MACE-MPA-0 (machine-learned potential) run on LiMg3W2Pd18 [I4mm] finished: unit cell volume (48 atoms) = 743.8 Å³, volume per atom = 15.50 Å³
PET-OMat-S (machine-learned potential) run on In2AuCa3 [P4/mmm, #123] (remark: doubtful: it relaxed to a cell whose proportions differ from the given one's by over 8%) finished: unit cell volume (Z = 1) = 162.7 Å³
PET-OMAD-S (machine-learned potential) run on Sn2SbBr [P-6m2, #187] finished: unit cell volume (Z = 1) = 123.3 Å³
HISS run on ThSi2-type yttrium disilicide [I41/amd, #141] finished: unit cell volume = 227.0 Å³, number of formula units Z = 4, volume per atom = 18.92 Å³
PET-OMat-S (machine-learned potential) run on Cd3N [P-6m2, #187] finished: unit cell volume = 75.27 Å³, number of atoms in the cell = 4
r2SCAN run on iron disilicide [P6/mmm, #191] finished: unit cell volume = 39.01 Å³, number of atoms in the cell = 3
PBEsol run on NiIrCoRuSi8 [P2/m, #10] finished: unit cell volume (Z = 1) = 166.2 Å³, volume per atom = 13.85 Å³
PBE run on GdKOSe [R3m, #160] finished: unit cell volume (hexagonal axes) = 274.3 Å³, number of atoms in the cell = 12, volume per atom = 22.86 Å³
PBEsol run on RuMnNb4 [Pmmn, #59] finished: unit cell volume (12 atoms) = 187.2 Å³
MACE-MPA-0 (machine-learned potential) run on cubic cesium lead trichloride finished: unit cell volume = 190.3 Å³, number of formula units Z = 1, volume per atom = 38.06 Å³
r2SCAN run on BaLaMnO4 [I4mm] finished: unit cell volume (Z = 2) = 203.0 Å³, volume per atom = 14.50 Å³
r2SCAN run on BaCoN [Cmcm] finished: unit cell volume = 257.5 Å³, number of atoms in the cell = 12, volume per atom = 21.46 Å³
PBEsol run on GaAl3O6 [R3] finished: unit cell volume (hexagonal axes) = 265.3 Å³, number of atoms in the cell = 30, volume per atom = 8.845 Å³
r2SCAN+D3(BJ) run on mercury(II) iodide [Cmc21, #36] finished: unit cell volume (12 atoms) = 483.4 Å³
r2SCAN run on W2B [I4/mcm] finished: unit cell volume (Z = 4) = 147.0 Å³
PET-OMat-S (machine-learned potential) run on Ag2NiSnS4 [Fmm2] finished: unit cell volume (Z = 4) = 715.7 Å³